When Na2MoCl6 (R-3) is calculated with r2SCAN+U+rVV10 shifted to the HSE06 gap, the computed excess of the optical onset over the energy gap is 0.23 eV, the lowest photon energy with direct absorption coefficient α_dir ≥ 10 μm⁻¹ is 2.62 eV, the direct absorption coefficient at 589 nm is 0.78 per μm and the ideal solar cell efficiency for a 0.5 μm thick absorber with direct absorption only is 22.2 %.
When BiRb2SbSn2 (No. 156) is calculated with r2SCAN+rVV10 shifted to the HSE06 gap, the computed excess of the optical onset over the energy gap is 0.09 eV, the lowest photon energy with direct absorption coefficient α_dir ≥ 10 μm⁻¹ is 1.67 eV, the direct absorption coefficient at 589 nm is 31 per μm and the ideal solar cell efficiency for a 0.5 μm thick absorber with direct absorption only is 6.6 %.